Task: estimate the r²SCAN result for the barium silicide Ba₂Si (Pnma).
Answer: Ba 5p orbital occupancy per atom 6.0, occupied Ba 5p band centre relative to the VBM -14.03 eV, Si 3p orbital occupancy per atom 4.3 and occupied Si 3p band centre relative to the VBM -0.90 eV

Task: estimate the r2SCAN+rVV10 result for the strontium aluminum telluride SrAl₂Te₄ (Cccm).
Answer: Al 3p orbital occupancy per atom 1.8, Te 5s orbital occupancy per atom 1.7, occupied Te 5s band centre relative to the VBM -10.41 eV, Te 5p orbital occupancy per atom 4.6 and occupied Te 5p band centre relative to the VBM -1.85 eV

Q: What does r²SCAN give for the strontium ruthenium oxide Sr₂Ru₃O₁₀ (P-1)?
A: The Ru 4d orbital occupancy per atom is 5.5, the occupied Ru 4d band centre relative to the VBM is -4.52 eV, the O 2p orbital occupancy per atom is 4.8 and the occupied O 2p band centre relative to the VBM is -3.35 eV.

Q: What does r²SCAN give for the strontium copper arsenide SrCuAs₂ (Cmcm)?
A: The Cu 3d orbital occupancy per atom is 9.7, the occupied Cu 3d band center relative to the Fermi level is -3.32 eV, the As 4s orbital occupancy per atom is 1.8, the occupied As 4s band center relative to the Fermi level is -11.02 eV, the As 4p orbital occupancy per atom is 4.0 and the occupied As 4p band center relative to the Fermi level is -3.22 eV.

Task: estimate the r²SCAN result for C₂NSc₆Se₃ (C2/m).
Answer: Sc 3d orbital occupancy per atom 1.6, occupied Sc 3d band center relative to the Fermi level -3.20 eV, C 2p orbital occupancy per atom 3.5, occupied C 2p band center relative to the Fermi level -2.43 eV, N 2p orbital occupancy per atom 4.3 and occupied N 2p band center relative to the Fermi level -3.80 eV

Task: estimate the r²SCAN result for ordered Ti₅Ge₁.₅Si₁.₅ (P-62m).
Answer: Ti 3d orbital occupancy per atom 3.0, occupied Ti 3d band center relative to the Fermi level -1.66 eV, Ge 4s orbital occupancy per atom 1.4, occupied Ge 4s band center relative to the Fermi level -9.26 eV, Ge 4p orbital occupancy per atom 3.2 and occupied Ge 4p band center relative to the Fermi level -3.16 eV

Task: estimate the r²SCAN result for Zr6PdSb2 (P-62m).
Answer: Sb 5p orbital occupancy per atom 3.6 and occupied Sb 5p band center relative to the Fermi level -3.63 eV

Task: estimate the r2SCAN+rVV10 result for the sodium silver mercury chloride NaAgHgCl₄ (Imma).
Answer: Ag 4d orbital occupancy per atom 9.9, occupied Ag 4d band centre relative to the VBM -1.86 eV, Hg 5d orbital occupancy per atom 10, occupied Hg 5d band centre relative to the VBM -6.11 eV, Cl 3p orbital occupancy per atom 5.6 and occupied Cl 3p band centre relative to the VBM -2.62 eV